With SCAN, we obtain for zinc-blende CdTe [F-43m] a cell volume V of 275.7 Å³ and a number of atoms in the cell of 8.
With HSE06+D3, we obtain for trigonal Ge2As2S6ClF [P3] a cell volume V of 290.9 Å³ and a number of atoms in the cell of 12.
Calculations on Sc2AgRh [P4/mmm] with GGA-PBEsol yield a cell volume V of 70.63 Å³ and a number of formula units Z of 1.
With HSE06 hybrid DFT, we obtain for trigonal K2PbSnBi2 [P3m1] a cell volume V of 237.7 Å³, a number of formula units Z of 1 and a volume per atom of 39.62 Å³.
Calculations on rhombohedral KSrSCl [R3m] with DFT-LDA yield a cell volume V (hexagonal axes, Z = 3) of 332.0 Å³.
Calculations on tetragonal CaGeSb2 [P4/mmm] with r2SCAN meta-GGA yield a cell volume V (4 atoms) of 101.0 Å³ and a volume per atom of 25.24 Å³.
Calculations on tetragonal YNiSi [P4/nmm] with vdW-DF-cx yield a cell volume V of 104.1 Å³ and a number of formula units Z of 2.
Calculations on rhombohedral Y2GeI2 [R-3m] with HSE06+D3 yield a cell volume V (hexagonal axes, Z = 3) of 462.1 Å³.
Calculations on Ta2Hf3Si [P63/mmc] with PET-OMat-S (machine-learned potential) yield a cell volume V of 241.6 Å³, a number of formula units Z of 2 and a volume per atom of 20.13 Å³.
Calculations on cubic CrRh3 [Pm-3m] with PET-OMat-S (machine-learned potential) yield a cell volume V (Z = 1) of 54.39 Å³.
Calculations on monoclinic Pb6Cd4Se4TeS5 [Pm] with SevenNet-0 (machine-learned potential) yield a cell volume V (20 atoms) of 541.0 Å³.
With PBE+D3(BJ), we obtain for monoclinic ZrBr4 [P2/c] a cell volume V (Z = 2) of 322.0 Å³ and a volume per atom of 32.20 Å³.